| Crystal | Symmetry | Theory | Result |
|---|---|---|---|
| Cd3S2Se | Immm, #71 | DFT (LDA) | unit cell volume (12 atoms) 240.8 Å³ |
| Ba2YInSe5 | Cmc2_1, #36 | r2SCAN0 | cell volume V (36 atoms) 1089 Å³ |
| B7NP3As3 | R3m | SevenNet-0 (machine-learned potential) | cell volume V (hexagonal axes, Z = 3) 496.4 Å³ |
| Rh3Co4Ag | Cm, #8 | DFT (PBEsol) | cell volume V 200.2 Å³; number of formula units Z 2 |
| YCu | Pm-3m | DFT (r2SCAN) | unit cell volume (Z = 1) 41.46 Å³ |
| CaLi | Pm-3m, #221 | hybrid DFT (HSE06) | volume of the conventional unit cell (2 atoms) 64.98 Å³ |
| InGaS2Se | Cmc2_1, #36 | PBEsol+D3(BJ) | volume of the conventional unit cell (20 atoms) 440.7 Å³; volume per atom 22.04 Å³ |
| Pt3PdBi7Sb | R3 | MACE-MPA-0 (machine-learned potential) | cell volume (hexagonal axes) 942.3 Å³; number of formula units Z 3 |
| La2NiLiSi4 | Amm2, #38 | DFT (r2SCAN) | unit cell volume 300.0 Å³; number of atoms in the cell 16 |
| K3Ta(O2)4 | I-42m, #121 | DFT (r2SCAN) | unit cell volume (24 atoms) 360.5 Å³ |
| AgBi2 | P-3m1, #164 | mBEEF | conventional cell volume 83.12 Å³; number of formula units Z 1 |
| LuMg5Pd3Zn3 | Imm2 | WC | unit cell volume (Z = 2) 406.2 Å³ |